{"compound": "Mg2Pd2Pt4P", "space_group": "I4/mmm", "method": "r²SCAN", "bulk resistivity times mean free path along the axis where the product is largest [×10⁻¹⁶ Ω m²]": 17.3}
{"compound": "Cd4Se3S", "space_group": "Pmn21", "method": "HSEsol", "enthalpy of formation [eV/atom]": -0.73}
{"compound": "strontium calcium sulfide SrCaS6", "space_group": "C2", "method": "r²SCAN", "remark": "has imaginary modes; without LO-TO splitting", "highest-frequency Γ mode without LO–TO splitting [cm-1]": 489}
{"compound": "Cs2TeI4Cl2", "space_group": "I4/mmm", "method": "r²SCAN+rVV10 shifted to the HSE06 gap", "computed onset energy in excess of the band gap E_g [eV]": 0.48, "direct optical absorption onset E_onset at 10 μm⁻¹ [eV]": 2.44, "optical absorption coefficient for vertical transitions at a wavelength of 589 nm [per μm]": 0.00, "η_max of an ideal 0.5 μm thick solar cell (direct transitions only) [%]": 11.1}
{"compound": "calcium hafnium zirconium arsenide Ca3Hf2ZrAs6", "space_group": "C2/m", "method": "r²SCAN", "computed E_g [eV]": 0.00}
{"compound": "MnNi3Al4", "space_group": "P4/mmm", "method": "r²SCAN", "plasma frequency ω_p [eV]": 4.86, "rms band velocity at the Fermi level [×10⁵ m/s]": 5.08, "ρλ [×10⁻¹⁶ Ω m²]": 11.1, "smallest intraband plasma frequency [eV]": 4.30, "largest intraband plasma frequency [eV]": 5.12, "resistivity scaling figure of merit ρλ for the best axis [×10⁻¹⁶ Ω m²]": 9.66}
{"compound": "intermetallic BaAg8Al4", "space_group": "I4/mmm", "method": "r²SCAN", "density of states at the Fermi level [per eV per atom]": 0.33}
{"compound": "intermetallic ThPtIn", "space_group": "P-62m", "method": "r²SCAN", "volume-normalized absorption cross section of a small nanosphere in water (400–700 nm) [μm²/μm³]": 15, "volume-normalized absorption cross section of a small nanosphere in water (700–1350 nm) [μm²/μm³]": 4.0}
{"compound": "IrP2", "space_group": "P21/c", "system": "at 600 K", "method": "r²SCAN", "phonon frequency at which cumulative κ_lat reaches 50% of the total [cm-1]": 83, "phonon frequency at which cumulative κ_lat reaches 90% of the total [cm-1]": 138}
{"compound": "intermetallic Ca5Ir2Bi", "space_group": "I4/mcm", "method": "r²SCAN", "free-carrier plasma energy without interband screening [eV]": 2.24, "minimum unscreened ħω_p over polarizations [eV]": 1.87, "lowest plasmon energy [eV]": 11.00, "solar absorptance α_s (opaque) [%]": 56, "luminous transmittance of a 10 nm thick film [%]": 41, "width of the hyperbolic region [eV]": 0.00}
{"compound": "SrTeS2", "space_group": "C2/c", "system": "holes in the valence band", "method": "r²SCAN+SOC", "remark": "The undoped crystal's own electrons and holes change the coefficient by 10 μV/K or more up to 10¹⁹ per cm³ at 900 K, and the second set's often at heavier doping and lower temperature too. Those values, of which some even have their sign reversed, hang on the gap, and on giving electrons and holes the same relaxation time. r2SCAN usually makes a gap too narrow. HSE06 gives these bands a gap of 1.45 eV", "maximum power factor divided by relaxation time at 300 K [×10¹⁰ W/(m K² s)]": 28, "maximum power factor divided by relaxation time at 600 K [×10¹⁰ W/(m K² s)]": 36, "maximum power factor divided by relaxation time at 900 K [×10¹⁰ W/(m K² s)]": 38}
{"compound": "yttrium palladium fluoride YPdF7", "space_group": "P21/c", "method": "r²SCAN+SOC", "spin splitting of the valence band [meV]": 0.00, "k-linear spin-splitting coefficient of the valence band [eV Å]": 0.00, "conduction-band spin splitting [meV]": 0.00, "coefficient α of the linear-in-k spin splitting in the conduction band [eV Å]": 0.00}
{"compound": "bismuth magnesium titanium oxide Bi2MgTiO6", "space_group": "P21/c", "method": "r²SCAN+rVV10", "V/N [Å³/atom]": 11.9}
{"compound": "vanadium molybdenum oxide VMo2O6", "space_group": "P42/mnm", "method": "r²SCAN+U", "3d-projected local density of states at the Fermi level per eV per vanadium atom": 0.51, "4d-projected local density of states at the Fermi level per eV per molybdenum atom": 0.40, "2p-projected local density of states at the Fermi level per eV per oxygen atom": 0.071}
{"compound": "MgAg6Ga5", "space_group": "C2/m", "method": "r²SCAN", "density of states at the Fermi level [per eV per atom]": 0.33}
{"compound": "magnesium chromium oxide MgCr3O9", "space_group": "Cc", "method": "r²SCAN+U", "single-crystal elastic constant C46 [GPa]": 3.3}
{"compound": "UAu2", "space_group": "P6/mmm", "method": "r²SCAN", "bulk resistivity times mean free path along the axis where the product is largest [×10⁻¹⁶ Ω m²]": 41.2}
{"compound": "cesium yttrium zinc telluride CsYZnTe3", "space_group": "Cmcm", "method": "r²SCAN and r²SCAN+rVV10", "highest polar LO phonon frequency [cm-1]": 203}
{"compound": "yttrium scandium nitride Y2ScN3", "space_group": "P-3m1", "system": "zirconium on the scandium site", "method": "r²SCAN with HSE06 band edges", "remark": "further charges may be stable; Its formation energy is below zero at every Fermi level, so either the crystal takes up this defect in bulk, or a competing phase that would limit it isn't listed", "E(+/0) - E_VBM [eV]": 0.99, "E_CBM - E(+/0) [eV]": 0.00}
{"compound": "intermetallic La2Ni", "space_group": "C2/m", "method": "r²SCAN", "average Bader charge of La [e]": 0.72, "average Bader charge of Ni [e]": -1.45}
{"compound": "barium lead molybdenum oxide Ba23PbMo8O48", "space_group": "P-1", "method": "r²SCANh", "computed band gap including spin-orbit coupling [eV]": 2.60, "ρ_calc [g/cc]": 6.10, "E_hull (compound itself excluded from the hull) [meV atom⁻¹]": 37}
{"compound": "Zr–Cu–Al–Ni metallic glass (55 at.% Zr, 30 at.% Cu, 10 at.% Al and 5 at.% Ni)", "method": "r²SCAN", "remark": "a learned potential made the glass", "harmonic lattice specific heat C_V at 500 K [J/g·K]": 0.327, "harmonic lattice specific heat C_V at 600 K [J/g·K]": 0.329}
{"compound": "KCmS4", "space_group": "P4/nbm", "method": "r²SCAN shifted to the HSE06 gap", "refractive index n (λ → ∞)": 2.36, "electronic part of the relative permittivity (ε_el)": 5.59, "refractive index n (λ = 589 nm)": 2.51, "zero-frequency electronic birefringence Δn(0)": 0.347, "birefringence at 589 nm": 0.424, "direct optical absorption onset E_onset at 1 μm⁻¹ [eV]": 2.89}
{"compound": "SrCmIO6", "space_group": "P-31c", "method": "r²SCAN", "valence-band separation E_v1 − E_v2 within the VBM spin channel [eV]": 0.00}
{"compound": "Sc5NSe4", "space_group": "I4/m", "method": "HSE", "computed E_g [eV]": 0.00}
{"compound": "Ni5InAs", "space_group": "P4/mmm", "method": "r²SCAN", "G [GPa]": 71, "E-modulus [GPa]": 187}
{"compound": "alpha-NdB3O6", "system": "native neodymium interstitial, Δμ at the growth limit of lowest defect ΔH_f", "method": "r²SCAN with HSE06 band edges", "formation energy ΔE_f with the Fermi level at the center of the bandgap [eV]": 6.48}
{"compound": "HZn2PSe5", "space_group": "P-1", "method": "GGA-PBEsol", "V/N [Å³/atom]": 23.5}
{"compound": "B2 RuAl", "system": "under uniaxial strain of -4.5% in the [111] direction, other dimensions fixed", "method": "CHGNet 0.3.0 (machine-learned potential)", "lowest ω_opt(Γ) (< 0 if imaginary) [cm-1]": 170.0}
{"compound": "rubidium thallium bismuth selenide RbTl2BiSe3", "space_group": "P213", "system": "(201) slab", "method": "r²SCAN+rVV10", "specific surface energy [J m⁻²]": 0.37}
{"compound": "thallium thorium chloride Tl3ThCl7", "space_group": "Cm", "method": "r²SCAN+rVV10", "n(Tl 6s) per atom summed over filled states": 1.9, "occupied Tl 6s band center relative to the valence band maximum [eV]": -2.81, "n(Tl 6p) per atom summed over filled states": 0.7, "n(Th 6d) per atom summed over filled states": 2.0, "n(Th 5f) per atom summed over filled states": 0.6, "occupied Th 5f band center relative to the valence band maximum [eV]": -1.51}
{"compound": "magnesium cadmium selenide Mg4CdSe5", "space_group": "P3m1", "method": "r²SCAN+rVV10 and r²SCAN", "effective LO phonon energy ħω_LO [meV]": 37}